First-principles data

Crystal  Symmetry  Case  Functional  Remark  Result
A15 Ta3Sb  -  -  r2SCAN meta-GGA  -  electronic density of states near the Fermi level (within about 0.4 eV) 0.489 states/eV per atom
TaVSi6C8  Pm, #6  +1.5% axial strain in the [100] direction  LAK  -  electronic density of states near the Fermi level (within about 0.4 eV) 0.171 states/eV per atom; spin polarization P close to the Fermi level 10.81 %; maximum spin magnetic moment on a single atom 0.955 μ_B
La3ZnIn2  P4/mmm, #123  -  HSE06 hybrid DFT  -  electronic density of states near the Fermi level (within about 0.4 eV) 0.637 states/eV per atom
V7Al  R-3m  -  vdW-DF3-opt1  -  electronic density of states near the Fermi level (within about 0.4 eV) 1.344 states/eV per atom
B3NPAs  Cm, #8  B_As^0 defect, 24-site supercell  DFT (PBEsol)  -  electronic density of states near the Fermi level (within about 0.4 eV) 0.091 states/eV per atom
Y3PdAg2  P4/mmm  -  MN15-L  -  electronic density of states near the Fermi level (within about 0.4 eV) 0.882 states/eV per atom
Ag4In  I4/m, #87  Li_Ag defect, x_Li = 6.25%  optB88-vdW  doubtful  electronic density of states near the Fermi level (within about 0.4 eV) 0.264 states/eV per atom
Ir4Mn  C2/m, #12  -  DFT (PBEsol)  -  electronic density of states near the Fermi level (within about 0.4 eV) 0.953 states/eV per atom; maximum spin magnetic moment on a single atom 2.229 μ_B
Zr4Cu4Si3Ge  Pm, #6  in the unit cell of Zr4Ir4Si3Ge  TM  -  electronic density of states near the Fermi level (within about 0.4 eV) 0.464 states/eV per atom
Ni9ZnSb2  P4/mmm  -  vdW-DF2  -  electronic density of states near the Fermi level (within about 0.4 eV) 0.999 states/eV per atom; spin polarization P close to the Fermi level -7.04 %; maximum spin magnetic moment on a single atom 0.189 μ_B
Y3Pt2Si3  Cmcm  As substituting for Si (9-fold site), 1 in 18  SOGGA11  -  electronic density of states near the Fermi level (within about 0.4 eV) 0.368 states/eV per atom
Co2TaN3  C2/m, #12  -  r2SCAN meta-GGA  -  electronic density of states near the Fermi level (within about 0.4 eV) 0.590 states/eV per atom
NbW3S6Se2  Imm2  neutral W vacancy (next to 3 S and 3 Se), 24-atom cell  r2SCAN+D3(BJ)  -  electronic density of states near the Fermi level (within about 0.4 eV) 0.355 states/eV per atom
TaRh  Pnma, #62  -  DFT (PBEsol)  -  electronic density of states near the Fermi level (within about 0.4 eV) 0.759 states/eV per atom; total-energy difference E − E_Pmma 50.17 meV/atom
C15 TiCo2  Fd-3m, #227  -  r2SCAN meta-GGA  -  electronic density of states near the Fermi level (within about 0.4 eV) 1.321 states/eV per atom
Sn3MoS6Se2  P3m1, #156  -  DFT-LDA  -  electronic density of states near the Fermi level (within about 0.4 eV) 0.239 states/eV per atom
TiMo3S6Te2  P3m1, #156  (0001) biaxial strain, ε = -0.8%  vdW-DF2  -  electronic density of states near the Fermi level (within about 0.4 eV) 0.236 states/eV per atom
TlCdSb  Pnma, #62  Cd_i^0 defect, 24-site supercell  DFT (PBEsol)  -  electronic density of states near the Fermi level (within about 0.4 eV) 0.267 states/eV per atom
Mg3Rh3In  R-3m, #166  -  BLYP  -  electronic density of states near the Fermi level (within about 0.4 eV) 0.293 states/eV per atom
Sb3Se4  R-3m, #166  V_Se^0 defect (3-fold site), 49-site supercell  rVV10  -  electronic density of states near the Fermi level (within about 0.4 eV) 0.397 states/eV per atom
Y2Pd2Pt4Si  C2/m, #12  -  AM05  -  electronic density of states near the Fermi level (within about 0.4 eV) 0.309 states/eV per atom
NaTmS2  R-3m, #166  -  SCAN+rVV10  -  electronic density of states near the Fermi level (within about 0.4 eV) 0.364 states/eV per atom; spin polarization P close to the Fermi level -93.57 %; maximum spin magnetic moment on a single atom 1.912 μ_B
Nb2NiAl3  P6_3/mmc, #194  Al_Ni^0 defect, 36-site supercell  r2SCAN meta-GGA  doubtful: the average over energy may be far from the value at the Fermi level itself, and can even change the other way  electronic density of states near the Fermi level (within about 0.4 eV) 0.387 states/eV per atom
Zr2FeRh  Cmmm, #65  -  OFR2  -  electronic density of states near the Fermi level (within about 0.4 eV) 0.683 states/eV per atom; spin polarization P close to the Fermi level 26.67 %; maximum spin magnetic moment on a single atom 1.356 μ_B
C20H20F6O4PS12  P-1, #2  at p = 1.5 GPa  OFR2  -  electronic density of states near the Fermi level (within about 0.4 eV) 0.064 states/eV per atom
purple plague (gold dialuminide)  -  Na_Al defect, 1-in-32 replacement  r2SCAN meta-GGA  doubtful  electronic density of states near the Fermi level (within about 0.4 eV) 0.332 states/eV per atom
Sc3Ru2In3  P31m, #157  In_i^0 defect, 24-site supercell  r2SCAN+D3(BJ)+SOC  -  electronic density of states near the Fermi level (within about 0.4 eV) 0.648 states/eV per atom
Ti3ZnAl2  P4/mmm  -  r2SCAN+SOC  -  electronic density of states near the Fermi level (within about 0.4 eV) 0.848 states/eV per atom
NiBi2O6  Pnnm  -  AM05  -  electronic density of states near the Fermi level (within about 0.4 eV) 0.298 states/eV per atom
W2Ti4C5Si  P3m1, #156  in the unit cell of W2Mo4C5Si  AM05  -  electronic density of states near the Fermi level (within about 0.4 eV) 0.551 states/eV per atom
Ge3Sb2S6  R3m, #160  -  DFT-LDA  -  electronic density of states near the Fermi level (within about 0.4 eV) 0.187 states/eV per atom
NbW4CN4  P3m1, #156  P_N defect (site 3 of 4), x_P = 8.33%  HISS  -  electronic density of states near the Fermi level (within about 0.4 eV) 0.298 states/eV per atom